Cd2 Ge1 N4 Si1 (No. 82)
functional: HSE06
crystallographic density Dx: 6.423 g/cc
mean nearest-neighbour distance: 1.892 angstrom
lattice parameter a: 4.843 angstrom
lattice constant c: 8.413 angstrom
mean nearest-neighbour (NN) distance of germanium for a coordination number of 4: 1.857 angstrom
mean nearest-neighbour (NN) distance of silicon for a coordination number of 4: 1.750 angstrom

Al1 Cr2 (No. 164)
functional: r2SCAN
formation energy per atom: -0.16 eV per atom
experiment: Al1 Cr2 (C11, I4/mmm): formation enthalpy = -32.7 kJ/mol

Sr2Cd(BO3)2 (C2/m)
functional: r2SCAN
NN B–O separation: 1.37 angstrom
NN Cd–O separation: 2.25 angstrom
NN Sr–O separation: 2.61 angstrom

Fe4 Ge7 Sc4 (No. 139)
functional: r2SCAN
formation energy per atom: -0.52 eV per atom

Cl4 Cs2 I2 Re1 (No. 139)
functional: r2SCAN+rVV10
me* (∥ ab): 7.0 m_e
conduction-band effective mass along c: 7.2 m_e

Ge1 Ir3 (No. 140)
functional: PBEsol
formation energy per atom: -0.11 eV per atom

C14H12B2O4 (No. 14)
functional: r2SCAN
r2SCAN gap without SOC: 2.63 eV

marcasite-type RuTe2
functional: r2SCAN
dimensionless Fröhlich coupling strength for electrons: 0.299
polaronic binding energy of a conduction electron: 8.7 meV
polaron-renormalized electron effective mass: 0.90 m_e
hole polaron coupling constant (Froehlich alpha): 0.206
hole-polaron binding energy Eb: 6.0 meV
polaron effective mass mp* (holes): 0.42 m_e

Ni1 O2 Zn1 (No. 166)
functional: r2SCAN+U
mean on-site interatomic force constant (IFC) for Zn: 139 N/m
mean on-site interatomic force constant (IFC) for Ni: 196 N/m
mean on-site interatomic force constant (IFC) for O: 152 N/m

amorphous Sb47Se53
functional: r2SCAN+rVV10
remark: a learned potential made the glass
dens.: 5.342 g/cc
Young's modulus: 22.2 GPa
average coordination number: 2.59
average distance between bonded atoms: 2.682 angstrom
formation energy: -0.148 eV per atom

Ag1 La2 Pt4 Si3 (No. 115)
functional: r2SCAN
calculated energy band gap: 0.00 eV

Mg2 Mn1 S8 Sc3 (No. 166), at 1 GPa
functional: r2SCAN
net spin moment: 0.29 μB/atom